Simulation summary

According to DFT-r2SCAN, Ga2RuSr (space group R-3m) has a volume of the conventional unit cell (hexagonal axes, Z = 3) of 263.2 Å³.
According to DFT-r2SCAN, InBiCs2I6 (space group C2/m) has a unit cell volume of 988.4 Å³ and a number of formula units Z of 2.
According to DFT-r2SCAN, KNbO3 (potassium niobate) (space group C2/m) has a unit cell volume of 1261 Å³, a number of formula units Z of 16 and a volume per atom of 15.76 Å³.
According to DFT-r2SCAN, rock-salt SnSe (space group Fm-3m) has a cell volume V of 217.1 Å³ and a number of formula units Z of 4.
According to r2SCAN+rVV10, GeTe (space group R-3m) has a unit cell volume (hexagonal axes) of 341.3 Å³ and a number of formula units Z of 6.
At the BLYP level, Rb2ZrF6 (space group P-3m1) shows a unit cell volume (9 atoms) of 174.5 Å³.
At the DFT-r2SCAN level, Mg8PtBi2 (space group C2/m) shows a volume of the conventional unit cell (Z = 2) of 536.4 Å³ and a volume per atom of 24.38 Å³.
According to MACE-MPA-0 (machine-learned potential), MoNb2ZrN4 (space group Cm) has a unit-cell volume of 178.2 Å³ and a number of formula units Z of 2.
At the r2SCAN+rVV10 level, NaKCs2Te2 (space group Ibam) shows a unit-cell volume of 1029 Å³ and a number of formula units Z of 4.
According to SevenNet-l3i5 (machine-learned potential), ordered Ga0.5Al0.5N (space group Cm) has a unit cell volume of 178.6 Å³ and a number of atoms in the cell of 16.
According to DFT-r2SCAN, Nb2TaZrN4 (space group P3m1) has a volume of the unit cell (8 atoms) of 89.33 Å³ and a volume per atom of 11.17 Å³.
At the DFT-r2SCAN level, In3PtPd2U3 (space group P-6) shows a unit cell volume (9 atoms) of 201.9 Å³.
According to PET-OMat-S (machine-learned potential), L12 Pt3Cr (space group Pm-3m) has a cell volume (4 atoms) of 59.80 Å³.
According to DFT-PBE, SbTaO4 (space group Cmmm) has a volume of the unit cell of 166.3 Å³ and a number of formula units Z of 2.
At the r2SCAN+SOC level, ZnAgAu2Ti2Mg2 (space group P-4m2) shows a unit cell volume of 133.7 Å³ and a number of formula units Z of 1.
At the EAM (force field) level, Pt12CoNi2 (space group I4/m) shows a volume of the conventional unit cell of 424.0 Å³, a number of formula units Z of 2 and a volume per atom of 14.13 Å³.
According to r2SCAN+D3(BJ), Hg3SiS2F6 (space group P-3m1) has a volume of the conventional unit cell of 206.0 Å³ and a number of formula units Z of 1.
At the rigid-ion Morse (force field) level, SnGeSi2O8 (space group Pm) shows a conventional cell volume of 113.5 Å³ and a number of formula units Z of 1.
According to DFT-r2SCAN, Zr6C3Bi2H4 (space group R-3m) has a unit cell volume (hexagonal axes, 45 atoms) of 669.1 Å³.
At the DFT-r2SCAN level, RhHgCs2F6 (space group Fm-3m) shows a unit cell volume (Z = 4) of 730.8 Å³.
At the DFT (LDA) level, GaIn3S4Te2 (space group Cm) shows a cell volume of 546.0 Å³ and a number of formula units Z of 2.
According to PET-OMAD-S (machine-learned potential), wurtzite GaP (space group P63mc) has a unit cell volume of 80.43 Å³, a number of formula units Z of 2 and a volume per atom of 20.11 Å³.
At the PET-OMat-S (machine-learned potential) level, CdRb2O2 (space group I4/mmm) shows a conventional cell volume of 258.6 Å³ and a number of atoms in the cell of 10.
According to HSEsol, TaKBr3Cl3 (space group R3m) has a conventional cell volume (hexagonal axes, Z = 3) of 805.0 Å³.